Simulation summary

[DFT (r2SCAN)] GaVO4 [I-4]: cell volume (Z = 2) = 233.2 Å³, volume per atom = 19.43 Å³
[SevenNet-l3i5 (machine-learned potential)] MgSc2HfO6 [P-6m2]: cell volume (Z = 1) = 123.0 Å³, volume per atom = 12.30 Å³
[DFT (PBEsol)] SrCdZnAs2 [P3m1]: cell volume (5 atoms) = 117.5 Å³
[r2SCAN+rVV10] InMo6S8 [R-3]: cell volume (hexagonal axes) = 820.4 Å³, number of atoms in the cell = 45
[DFT (PBEsol)] Zr2Ni7 [C2/m]: cell volume = 224.3 Å³, number of formula units Z = 2
[MACE-MPA-0 (machine-learned potential)] TiBiAl2O6 [R32]: cell volume (hexagonal axes) = 311.1 Å³, number of formula units Z = 3
[DFT (r2SCAN)] Be2TeS [I-42d]: cell volume = 291.0 Å³, number of formula units Z = 4
[MACE-MPA-0 (machine-learned potential)] AgAuRe2O8 [I-4]: cell volume (24 atoms) = 384.4 Å³